Calculated properties

trigonal PtSSe [#164], 2D sheet, 4L by rev-vdW-DF2 -> cleavage energy 0.36 J/m²
monoclinic Sr11Mg2Si10 [#12] by r2SCAN meta-GGA -> field gradient Vzz (Mg) 0.62 ×10²¹ V/m², field gradient's asymmetry (Mg) 0.15, quadrupole coupling size (Mg) 3.01 MHz, highest NQR line (Mg) 0.898 MHz
hexagonal HfFe6Ge6 [#191] by r2SCAN meta-GGA -> reflectance (450 nm) 47 %, reflectance (550 nm) 51 %, reflectance (633 nm) 53 %, reflectance (650 nm) 52 %
triclinic Ba2Cu7(AsO4)6 [#2] by r2SCAN+U -> magnetisation 0.023 T
rhombohedral Pt3AuBi8 [#148] by r2SCAN+rVV10 -> mean Bader basin volume (Pt) 24.2 Å³, mean Bader basin volume (Au) 25.1 Å³, mean Bader basin volume (Bi) 26.9 Å³
tetragonal Ni2Rh4GaAl [#123] by r2SCAN meta-GGA -> absorption of a small sphere in water (400 to 700 nm) 13 μm²/μm³, absorption of a small sphere in water (700 to 1350 nm) 3.1 μm²/μm³
double perovskite Cs2BiCuCl6 [Fm-3m] by HSE06 hybrid DFT -> calculated least direct gap 3.19 eV, calculated band gap with spin-orbit coupling 1.55 eV, calculated least direct gap with spin-orbit coupling 2.09 eV
hexagonal Ba2Ni [#186] by r2SCAN+rVV10 -> mean interband ε2 from 800 to 2500 nm 22
orthorhombic lithium aluminum hydride (LiAlH4) [#30] by r2SCAN meta-GGA -> density 1.26 g/cm³, energy above competing phases 6 meV/atom, cohesive energy 2.64 eV/atom [experiment: LiAlH4 (P21/c): density = 0.917 g/cm³ (relative density), cohesive energy = 1472.7 kJ/mol (standard enthalpy of atomisation at 298 K)]
MgHg2Se3 [Imm2], electrons by r2SCAN+SOC (remark: The undoped crystal's own electrons and holes change the coefficient by 10 μV/K or more up to 10¹⁸ per cm³ at 900 K, and the second set's often at heavier doping and lower temperature too. Those values hang on the gap, and on giving electrons and holes the same relaxation time. r2SCAN usually makes a gap too narrow. HSE06 gives these bands a gap of 0.88 eV) -> Seebeck coefficient at 600 K (doping 1e+18 per cm³) -255 μV/K, Seebeck coefficient at 600 K (doping 1e+19 per cm³) -107 μV/K
BaY2Si3O10 [P21/m], electrons by r2SCAN+SOC -> Seebeck coefficient at 900 K (doping 1e+18 per cm³) -543 μV/K, Seebeck coefficient at 900 K (doping 1e+19 per cm³) -346 μV/K, Seebeck coefficient at 900 K (doping 1e+20 per cm³) -162 μV/K, Seebeck coefficient at 900 K (doping 1e+21 per cm³) -47 μV/K
Mg2InUS6 [R3] by r2SCAN meta-GGA -> electron density of states mass 0.94 m_e, effective density of conduction states at 300 K 2.3e+19 per cm³, distance to the next conduction band of its spin 0.42 eV, distance to the conduction bottom of the other spin 0.40 eV, hole density of states mass 28 m_e, effective density of valence states at 300 K 3.7e+21 per cm³